Crystal  Space group  Functional  Remark  Result
orthorhombic GdScO$_{3}$(110) covered by trigonal Ta$_{2}$N(10$\bar{1}$0)  -  r²SCAN+rVV10  this method failed a lab check: work of separation  separation work 2.64 J/m²
hexagonal LiNdGe  P$\bar{6}$2m  r²SCAN + SOC  The undoped crystal's own electrons and holes change the coefficient by 10 μV/K or more up to 10²⁰ per cm³ at 300 K, up to 10²⁰ at 600 K and up to 10²¹ at 900 K, and the second set's often at heavier doping and lower temperature too. Those values, of which some even have their sign reversed, hang on the overlap, and on giving electrons and holes the same relaxation time. r2SCAN can close a real gap. In the DFT code and without spin-orbit coupling, HSE06 gives these bands no gap  σ$_{aa}$/τ at zero doping and T = 300 K 2.1 ×10¹⁸ per Ω m s; σ$_{aa}$/τ at zero doping and T = 600 K 4.1 ×10¹⁸ per Ω m s; σ$_{aa}$/τ at zero doping and T = 900 K 6.1 ×10¹⁸ per Ω m s; undoped electrical conductivity over relaxation time along the c axis at room temperature 11 ×10¹⁸ per Ω m s; undoped electrical conductivity over relaxation time along the c axis at 600 K 23 ×10¹⁸ per Ω m s; undoped electrical conductivity over relaxation time along the c axis at 900 K 37 ×10¹⁸ per Ω m s